{"formula": "rhombohedral ScIn3S6", "sg": "R3, No. 146", "xc": "r2SCAN+rVV10", "a-axis lattice thermal conductivity at room temperature (r2SCAN, phonon BTE) [W/m·K]": 2.83, "phonon thermal conductivity along b at room temperature from r²SCAN Boltzmann transport calculations [W/m·K]": 2.83, "c-axis κ_lat at room temperature from first-principles Boltzmann transport (r²SCAN) [W/m·K]": 3.36, "phonon mean-free-path at a normalised accumulated thermal conductivity of 0.5 at room temperature (Peierls–Boltzmann equation, r²SCAN) [nm]": 62.2, "mean κ_lat at room temperature with no phonon–isotope scattering (r2SCAN phonon BTE) [W/m·K]": 3.01, "r2SCAN BTE 4ph share of heat-carrying phonon scattering at room temperature [%]": 6.9}
{"formula": "sulvanite-type Cu3TaSe4", "sg": "P-43m", "case": "at 600 K", "xc": "r2SCAN", "size of cubic forces relative to harmonic forces in per cent for classical thermal motion": 26, "percentage contribution of four-phonon processes to the scattering of heat-carrying phonons": 17, "percentage contribution of tunneling to thermal conductivity": 4}
{"formula": "monoclinic BaAg2SiSe2S2", "sg": "C2, No. 5", "xc": "r2SCAN+SOC", "intrinsic thermopower at 600 K [uV/K]": -229, "intrinsic thermopower at 900 K [uV/K]": -143}
{"formula": "tetragonal LaNiGa3", "sg": "I-4m2, No. 119", "xc": "r2SCAN", "mean atoms-in-molecules (AIM) charge on La [e]": 1.47, "mean atoms-in-molecules (AIM) charge on Ni [e]": -0.50, "mean atoms-in-molecules (AIM) charge on Ga [e]": -0.32}
{"formula": "triclinic Cu2CdGeSe2Te2", "sg": "P1, No. 1", "case": "P1-type order, 67% pairs of dissimilar atoms", "xc": "PET-MAD-S 1.6 (machine-learned potential)", "E − E(C2 ordering) [meV atom⁻¹]": 16.86}
{"formula": "BaMg2PdAl", "sg": "P4/mmm", "xc": "r2SCAN", "volume-specific absorption cross-section σ_abs/V of a small sphere in H₂O (400–700 nm) [μm²/μm³]": 14, "volume-specific absorption cross-section σ_abs/V of a small sphere in H₂O (700–1350 nm) [μm²/μm³]": 6.4}
{"formula": "triclinic Hg8Bi(10-1) surface", "sg": "P-1, No. 2", "xc": "r2SCAN+rVV10", "work function [eV]": 4.28}
{"formula": "orthorhombic zinc diphosphide (ZnP2)", "sg": "Pna21, No. 33", "case": "(100)-oriented surface, Zn termination above P, from the bulk band edges", "xc": "HSE06", "surface ionization potential (IP) [eV]": 5.40}
{"formula": "tetragonal Sc2VO5", "sg": "I-4, No. 82", "case": "substitutional In on the vanadium site (4-fold site), substitution level 1/5", "xc": "HSE06", "computed gap between the highest occupied and lowest unoccupied levels [eV]": 0.000, "cell spin magnetic moment [μ_B]": 3, "maximum site-projected spin moment [μ_B]": 0.789}
{"formula": "triclinic C10H10O4S2", "sg": "P-1, No. 2", "xc": "r2SCAN+rVV10", "mean Bader atomic volume of carbon [Å3]": 9.0, "mean Bader atomic volume of hydrogen [Å3]": 4.7, "mean Bader atomic volume of oxygen [Å3]": 16.3, "mean Bader atomic volume of sulfur [Å3]": 23.5}
{"formula": "monoclinic Rb2Tl2Se2S", "sg": "C2/m, No. 12", "xc": "r2SCAN+rVV10", "mean Bader atomic volume of rubidium [Å3]": 29.2, "mean Bader atomic volume of thallium [Å3]": 30.9, "mean Bader atomic volume of selenium [Å3]": 39.4, "mean Bader atomic volume of sulfur [Å3]": 33.6}
{"formula": "ScPt3/SiGe(100) contact", "xc": "r2SCAN", "interface energy E_int [J/m²]": -0.01}
{"formula": "germanium(IV) oxide (GeO2)", "case": "S_i migration, α-quartz, charge state +2", "xc": "RPA+ on HSE06's orbitals", "remark": "this method missed its lab check", "3D migration barrier [eV]": 1.20}
{"formula": "rhombohedral AuInO2", "sg": "R-3m, No. 166", "case": "hole carriers", "xc": "r2SCAN+SOC", "remark": "The undoped crystal's own electrons and holes change the coefficient by 10 μV/K or more up to 10¹⁸ per cm³ at 300 K, up to 10²⁰ at 600 K and up to 10²⁰ at 900 K, and the second set's often at heavier doping and lower temperature too. Those values hang on the gap, and on giving electrons and holes the same relaxation time. r2SCAN usually makes a gap too narrow. HSE06 gives these bands a gap of 0.95 eV", "Seebeck coefficient S at room temperature and doping concentration 1e+18 cm⁻³ [uV/K]": 331, "Seebeck coefficient S at room temperature and doping concentration 1e+19 cm⁻³ [uV/K]": 441, "Seebeck coefficient S at room temperature and doping concentration 1e+20 cm⁻³ [uV/K]": 258, "Seebeck coefficient S at room temperature and doping concentration 1e+21 cm⁻³ [uV/K]": 113}
{"formula": "tetragonal Zr2Pt2Al", "sg": "P4/mbm, No. 127", "xc": "r2SCAN", "average volume per atom [Å3/atom]": 18.8}
{"formula": "orthorhombic BaZn2Si2O7", "sg": "Cmcm, No. 63", "case": "Zn 2p3/2 core level", "xc": "HSE06", "core-level-to-VBM binding energy difference [eV]": 1016.35}
{"formula": "tetragonal ZrPt2", "sg": "I4/mmm, No. 139", "xc": "r2SCAN", "occupation n_4d per Zr atom": 2.9, "centre of gravity of the occupied Zr 4d states with respect to the Fermi energy [eV]": -2.79, "occupation n_5d per Pt atom": 9.0, "centre of gravity of the occupied Pt 5d states with respect to the Fermi energy [eV]": -2.88}
{"formula": "PbY2Si2S8", "sg": "Cc", "xc": "r2SCAN", "distance to the convex hull [meV atom⁻¹]": 0.0, "E_coh [eV atom⁻¹]": 4.79, "ρ [g/cc]": 3.89, "heat of formation with spin-orbit effects included [eV atom⁻¹]": -1.383, "measured": "PbY2Si2S8 (R-3c): density 3.944 g/cm³ (from X-ray cell)"}
{"formula": "hexagonal Ti4SnN2O(11-20) surface", "sg": "P-6m2, No. 187", "case": "4.6 Å thin film", "xc": "LDA", "work function [eV]": 3.46}
{"formula": "orthorhombic Mg3UN4", "sg": "Cmmm, No. 65", "xc": "r2SCAN", "ρ [g/cc]": 6.56, "energy above the lowest-energy combination of other phases [meV atom⁻¹]": 65, "E_coh [eV atom⁻¹]": 4.97}
{"formula": "Li4P2S6", "sg": "P-3m1", "case": "at 300 K", "xc": "r2SCAN", "upper cut-off frequency enclosing 50% of the integrated spectral thermal conductivity κ(ω) for 100 nm grains [cm⁻¹]": 68, "upper cut-off frequency enclosing 90% of the integrated spectral thermal conductivity κ(ω) for 100 nm grains [cm⁻¹]": 217}
{"formula": "tetragonal Tl3Ge2Br2Cl5", "sg": "I4/mmm, No. 139", "xc": "r2SCAN+rVV10", "distance to the convex hull [meV atom⁻¹]": 46, "E_coh [eV atom⁻¹]": 3.04, "ρ [g/cc]": 5.19, "heat of formation with spin-orbit effects included [eV atom⁻¹]": -0.933}
{"formula": "tetragonal NbFePt2", "sg": "P4/mmm, No. 123", "xc": "PET-OMat-S (machine-learned potential)", "bulk modulus [GPa]": 159}
{"formula": "CdI2-type silicon(IV) sulfide", "case": "substitutional Mn on the Si site", "xc": "r2SCAN+rVV10, against HSE06's band edges", "acceptor ionization energy ΔEA from the valence band edge [eV]": 1.91, "distance of the deepest charge transition level from the closer band edge [eV]": 0.31}